r²SCAN predicts that La₂PtCu (P2₁/m) has an energy above the ground-state hull of 10 meV/atom, an atomisation energy per atom of 5.09 eV atom⁻¹, an electronic DOS g(EF) of 0.94 per eV per atom, a bare electronic specific heat coefficient γ of 8.84 mJ/(mol K²), a volumetric mass density of 8.82 g/cc and a ΔHf (incl. SOC) of -0.718 eV atom⁻¹. r²SCAN gives Mo₂PdPt₃ (Pmm2) an energy above the ground-state hull of 0.0 meV/atom, an atomisation energy per atom of 5.72 eV atom⁻¹, an electronic DOS g(EF) of 0.62 per eV per atom, a bare electronic specific heat coefficient γ of 8.76 mJ/(mol K²), a volumetric mass density of 16.27 g/cc and a ΔHf (incl. SOC) of -0.312 eV atom⁻¹.